crystal & space group & theory & formation energy [eV/atom] \\
\hline
LaMn3Ti4O12 & Im-3 & r2SCAN+U & -3.0 \\